LiGaSn [Fmmm]; r2SCAN; volume of the conventional unit cell (24 atoms): 522.5 Å³
Cs2BeTi3O8 [Pc]; r2SCAN; volume of the conventional unit cell (28 atoms): 510.4 Å³
Pb4CdSeTe4 [R3m]; PET-OMat-S (machine-learned potential); volume of the conventional unit cell (hexagonal axes, 30 atoms): 987.5 Å³
MgLaCuP2 [Cm]; PET-OMAD-S (machine-learned potential); volume of the conventional unit cell (Z = 2): 199.2 Å³; volume per atom: 19.92 Å³
NaYF4 [P3]; r²SCAN+rVV10; volume of the conventional unit cell (18 atoms): 213.3 Å³; volume per atom: 11.85 Å³
Sb2O3 [Pccn]; r²SCANh; volume of the conventional unit cell: 341.4 Å³; number of formula units Z: 4; volume per atom: 17.07 Å³
YCo2P2 [I4/mmm]; r2SCAN; volume of the conventional unit cell: 137.5 Å³; number of formula units Z: 2
ZnTiNb2O8 [P2]; r2SCAN; volume of the conventional unit cell: 132.5 Å³; number of atoms in the cell: 12